## S3SeSr4 in C2/m, Cl on the S site (Cl_S), 2d (0, 0.5, 0.5), growth limit minimizing the defect's ΔH_f
r2SCAN+rVV10 with HSE06 band edges results
energy of defect formation with the Fermi level at the gap centre: -1.42 eV